CoNiSi4 (I41/amd) / SevenNet-l3i5 (machine-learned potential) / volume of the conventional unit cell: 311.0 Å³ / number of formula units Z: 4
GeZnSnO₄ (Imma) / DFT-PBEsol / volume of the unit cell (28 atoms): 359.5 Å³ / volume per atom: 12.84 Å³
Ca3SbN (P63/mmc) / DFT-r2SCAN / unit cell volume: 694.5 Å³ / number of formula units Z: 6
TiTa₂Nb₂N₅ (C2/m) / DFT-PBEsol / unit cell volume: 206.1 Å³ / number of formula units Z: 2 / volume per atom: 10.30 Å³
NaCl-type NdN / DFT-r2SCAN / unit cell volume (8 atoms): 137.4 Å³
Li₄RaSb₂ (R-3m) / revTPSS / unit cell volume (hexagonal axes): 537.1 Å³ / number of formula units Z: 3
HYO₂ (Pnma) / DFT-PBEsol / cell volume: 187.1 Å³ / number of atoms in the cell: 16
RbAgYCl₅ (C2/c) / r2SCAN+rVV10 / unit-cell volume: 950.1 Å³ / number of atoms in the cell: 32
CuAlSn₂O₆ (Pc) / r2SCAN+rVV10 / cell volume V: 948.0 Å³ / number of formula units Z: 8 / volume per atom: 11.85 Å³
LiSr2LaSe4 (P2/m) / DFT-PBEsol / cell volume (8 atoms): 221.6 Å³ / volume per atom: 27.70 Å³
PbSnO₃ (P4/mbm) / DFT-PBEsol / cell volume V: 134.8 Å³ / number of atoms in the cell: 10
SiO2 (P213) / non-SCC DFTB (tight binding) / conventional cell volume (24 atoms): 338.9 Å³ / volume per atom: 14.12 Å³
KEuSnF₆ (P-6) / r2SCAN+rVV10 / unit cell volume: 127.0 Å³ / number of formula units Z: 1
CaEu₂Ag₂ (R-3) / BEEF-vdW / cell volume (hexagonal axes): 1461 Å³ / number of atoms in the cell: 45 / volume per atom: 32.47 Å³
Zr₄MnPd (P4/mcc) / DFT-r2SCAN / unit-cell volume: 241.2 Å³ / number of atoms in the cell: 12
Sr₂SnN (Cmcm) / rev-vdW-DF2 / cell volume V (16 atoms): 405.8 Å³
AgGaS₂ (R3m) / DFT-PBE / unit cell volume (hexagonal axes): 235.0 Å³ / number of formula units Z: 3 / volume per atom: 19.59 Å³
RbCeCu₂F₈ (I422) / r2SCAN+U / unit cell volume: 365.8 Å³ / number of atoms in the cell: 24
Ru₃LiSi₂ (P4/mmm) / PET-MAD-S 1.6 (machine-learned potential) / cell volume (6 atoms): 74.13 Å³
Na₂ReCl₆ (P-31m) / r2SCAN+rVV10 / unit cell volume: 226.9 Å³ / number of formula units Z: 1
NiAuSe₂ (R-3m) / DFT-r2SCAN / unit cell volume (hexagonal axes, Z = 3): 245.6 Å³
Tl₃Cu₂CrF₉ (C2/m) / r2SCAN+U / unit cell volume: 436.8 Å³ / number of formula units Z: 2
TaNbO₅ (Cmcm) / PET-OMat-S (machine-learned potential) / conventional cell volume: 545.0 Å³ / number of atoms in the cell: 28
Sr₂FeIr₄Ge₃ (P-4m2) / PET-OMat-S (machine-learned potential) / unit cell volume: 189.0 Å³ / number of atoms in the cell: 10